Simulation summary

Crystal  Space group  Method  Result
triclinic MoSn8Ga7F40  P-1, No. 2  r²SCAN  unit cell volume 790.2 Å³; number of formula units Z 1; volume per atom 14.11 Å³
trigonal SrGeTeO6  P312, No. 149  r²SCAN  unit cell volume 121.5 Å³; number of atoms in the cell 9
orthorhombic lithium metagermanate (Li2GeO3)  Imm2, No. 44  PBEsol  unit cell volume 126.1 Å³; number of atoms in the cell 12
hexagonal GaV4MgC2  P-6m2, No. 187  r²SCAN  unit cell volume (Z = 1) 99.84 Å³; volume per atom 12.48 Å³